Calculated properties

crystal & symmetry & method & result \\
\hline
Cu3Cr8SnS16 & R3m & DFT-r2SCAN & magnetisation μ$_{0M}$ 0.54 T; DOS spin polarization at E$_{F}$ 94 % \\
Cs$_{7}$Fe$_{4}$S$_{8}$ & Cc & r2SCAN+rVV10 & magnetisation μ$_{0M}$ 0.14 T \\
MgInUCl6 & P-31c & r2SCAN+U & magnetisation μ$_{0M}$ 0.12 T \\
La$_{3}$SbN & P6$_{3}$/mmc & r2SCAN+rVV10 & magnetisation μ$_{0M}$ 0.050 T; DOS spin polarization at E$_{F}$ -32 % \\